Computed values

C1 Cr1 Fe2 Sn1 (C2/m) by r²SCAN => states at the Fermi level 0.42 per eV per atom
Ag1 Cu1 Mg1 Pd1 (F-43m) by r²SCAN => states at the Fermi level 0.32 per eV per atom
B2 C1 Pt2 Sr1 (I4/mmm) by r²SCAN => states at the Fermi level 0.13 per eV per atom
Cu2 In1 Sn2 (C2/c) by r²SCAN => states at the Fermi level 0.30 per eV per atom
Pb4 Ti6 Zr1 (R-3m) by r²SCAN => states at the Fermi level 0.56 per eV per atom
Ba2 Ge1 In1 Te5 (Cmc2_1) by r2SCAN+rVV10 => states at the Fermi level 0.36 per eV per atom
Ag3 Al1 Ga1 Zn1 (P2_1/m) by r²SCAN => states at the Fermi level 0.27 per eV per atom
Co1 Ta1 Te3 (P2_1/m) by r2SCAN+rVV10 => states at the Fermi level 0.35 per eV per atom
Au6 Cu1 In3 (R-3) by r²SCAN => states at the Fermi level 0.31 per eV per atom
Pd13 Tl9 (P-3m1) by r²SCAN => states at the Fermi level 0.30 per eV per atom
Au1 Te4 V1 (P2_1/c) by r2SCAN+rVV10 => states at the Fermi level 0.34 per eV per atom
C7 Lu4 (P2_1/c) by r²SCAN => states at the Fermi level 0.020 per eV per atom